DFT results

W2CSi (No. 187) was studied in GGA-PBE, where its cell volume equals 50.69 Å³ and its number of formula units Z equals 1.
Within r2SCAN+rVV10, the chromium vanadium sulfide CrVS3 (No. 148) is found to have a conventional cell volume (hexagonal axes, 30 atoms) of 505.2 Å³.
In3As2Sb (No. 119) was studied in LDA, where its volume of the conventional unit cell (12 atoms) equals 351.6 Å³.
TaSiC2 (No. 6) was studied in LDA, where its conventional cell volume (Z = 5) equals 236.6 Å³.